Formula	Space group	Case	Theory	Result	observed
Sc4Rh2PtZn	R-3m	-	r2SCAN	ρλ along the worst axis 13.7 ×10⁻¹⁶ Ω m²	-
LaTiSbO6	P312	-	r2SCAN	cell volume per atom 13.6 Å3/atom	-
InGeTe₃	R-3	-	PBEsol	density 6.13 g/cm3; energy relative to competing phases 10 meV/atom	-
orthorhombic tridymite (SiO₂)	C222₁	+3.6% shear strain between [001] and [100]	PBEsol	average electron effective mass 0.55 m0	SiO2 (amorphous): electron mass = 0.5 m_e (film, tunnelling effective mass, thermally grown thin oxide, Fowler-Nordheim tunnelling)